First-principles data

At the SevenNet-l3i5 (machine-learned potential) level, Mg₆NiGa₂ in P6̄2m shows a bulk modulus of 51 GPa. At the r2SCAN+rVV10 level, BaSrCa2Se4 in P2/m shows a bulk modulus of 48 GPa. According to r2SCAN meta-GGA, Li3In2(PO4)3 in R-3 has a bulk modulus of 95 GPa. According to r2SCAN+rVV10, Ba₅P₄ in Cmce has a bulk modulus of 39 GPa.